DFT results

crystal	symmetry	functional	result
fcc elemental tin	-	DFT-PBE	cell volume (4 atoms) 114.4 Å³
Sn4S6TeSe	Pm, no. 6	DFT (LDA)	cell volume 279.0 Å³; number of atoms in the cell 12
Pt2Ni2SiGe3	Pm, no. 6	DFT-PBE	cell volume 120.5 Å³; number of formula units Z 1
Cs2PdHg2Cl8	C2/m, no. 12	rVV10	cell volume (Z = 2) 758.4 Å³; volume per atom 29.17 Å³
GaAlP2	Cm	DFT-r2SCAN	cell volume 163.0 Å³; number of atoms in the cell 8
Ba5Ga	P4/mmm, no. 123	DFT-r2SCAN	cell volume 327.9 Å³; number of formula units Z 1
caesium peroxide	Immm, no. 71	SevenNet-l3i5 (machine-learned potential)	cell volume 222.0 Å³; number of atoms in the cell 8; volume per atom 27.74 Å³
CdZnSi2As4	I-4, no. 82	DFT-r2SCAN	cell volume (16 atoms) 363.0 Å³
PbSn5Te6	C2/m	PET-OMAD-S (machine-learned potential)	cell volume 753.1 Å³; number of formula units Z 2; volume per atom 31.38 Å³
ScKTe2	P-421m, no. 113	DFT-PBEsol	cell volume (Z = 2) 257.7 Å³
TiV5	P-3m1, no. 164	DFT-HSE06	cell volume (6 atoms) 82.07 Å³
Li2NpSn3Se6	C2/m, no. 12	r²SCAN+rVV10	cell volume 602.6 Å³; number of atoms in the cell 24; volume per atom 25.11 Å³
Fe4O5	Cmcm, no. 63	DFT-PBEsol	cell volume 334.2 Å³; number of formula units Z 4; volume per atom 9.285 Å³
MgHgZn2O4	Pmm2	PET-OMAD-S+D3(BJ) (machine-learned potential)	cell volume 101.8 Å³; number of atoms in the cell 8
ScTiGe2	Amm2, no. 38	DFT-r2SCAN	cell volume (Z = 2) 139.6 Å³; volume per atom 17.45 Å³
CoNi3	P63/mmc, no. 194	DFT-r2SCAN	cell volume 84.77 Å³; number of atoms in the cell 8